Calculated properties

- tungsten dinitride (WN2) (space group P-6m2): PBEsol cell volume V (Z = 1) 28.25 Å³
- CsRb2I3 (space group P-3m1): PBE volume of the unit cell 282.9 Å³, number of formula units Z 1, volume per atom 47.15 Å³
- InCu3O2 (space group R-3m): SevenNet-0 (machine-learned potential) (remark: doubtful: it relaxed to a cell whose proportions differ from the given one's by over 8%) unit cell volume (hexagonal axes, Z = 3) 265.5 Å³, volume per atom 14.75 Å³
- TaGaF3 (space group Pm-3m): SevenNet-l3i5 (machine-learned potential) unit-cell volume 80.01 Å³, number of atoms in the cell 5
- IrSi2 (space group Cmce): rev-vdW-DF2 volume of the unit cell 180.7 Å³, number of formula units Z 4, volume per atom 15.06 Å³
- WSb11As12Te36 (space group Pm): r2SCAN+rVV10 unit cell volume 1869 Å³, number of atoms in the cell 60
- tetragonal strontium hafnate: vdW-DF-C09 cell volume 270.3 Å³, number of formula units Z 4
- NiSi (space group Pmmn): PBE unit cell volume 46.79 Å³, number of atoms in the cell 4
- Rb2AuCuSe2 (space group C2/m): SevenNet-0 (machine-learned potential) unit-cell volume (Z = 2) 418.3 Å³
- silica (SiO2) (space group I4/m): r2SCAN unit cell volume 225.5 Å³, number of atoms in the cell 24
- CdHgZn2Te3Se (space group Cm): Stillinger-Weber (force field) volume of the unit cell 471.2 Å³, number of atoms in the cell 16
- Hg6ZnSeTe6 (space group R3m): Stillinger-Weber (force field) unit cell volume (hexagonal axes) 1340 Å³, number of atoms in the cell 42
- MgTiIn2 (space group P4/mmm): PBEsol unit cell volume (Z = 1) 78.28 Å³
- Ti5Rh6Sn (space group Immm): r2SCAN volume of the unit cell 361.2 Å³, number of formula units Z 2, volume per atom 15.05 Å³
- SrZn2P2 (space group I4/mmm): HSE06 unit-cell volume (10 atoms) 202.3 Å³
- C54 TiGe2 (space group Fddd): r2SCAN unit-cell volume 380.2 Å³, number of formula units Z 8
- CdHgBe2S4 (space group P3m1): PBEsol volume of the unit cell 153.6 Å³, number of atoms in the cell 8
- Sr2ZnTeO6 (space group I4/m): r2SCAN+U unit-cell volume 251.2 Å³, number of formula units Z 2
- Be2Br3Cl (space group P1): rVV10 conventional cell volume 151.3 Å³, number of atoms in the cell 6
- zinc blende silicon carbide: GFN1-xTB (tight binding) cell volume 90.17 Å³, number of atoms in the cell 8
- Ti2TaAl5 (space group Pmmm): r2SCAN unit cell volume 127.1 Å³, number of atoms in the cell 8
- Zr4CoPd (space group I422): LDA unit cell volume (Z = 2) 217.4 Å³
- ScAlSe3 (space group Ama2): r2SCAN+rVV10 volume of the conventional unit cell 528.0 Å³, number of formula units Z 4
- ZrTaW2N4 (space group R-3m): PET-OMAD-S (machine-learned potential) unit-cell volume (hexagonal axes) 251.6 Å³, number of formula units Z 3